Computed values

With r2SCAN meta-GGA, we obtain for Ce1 Mg2 Si2 (P4/mmm, #123) a conventional cell volume (5 atoms) of 104.9 Å³.
With r2SCAN meta-GGA, we obtain for Ag1 Lu1 Se3 Sr1 (Cmcm, #63) a unit-cell volume (24 atoms) of 602.3 Å³.
With r2SCAN meta-GGA, we obtain for Cs2 Na2 Se1 Te1 (P4mm, #99) a cell volume of 222.8 Å³ and a number of formula units Z of 1.
Calculations on BaCa2PN (Cc) with r2SCAN meta-GGA yield a cell volume V (Z = 4) of 489.4 Å³ and a volume per atom of 24.47 Å³.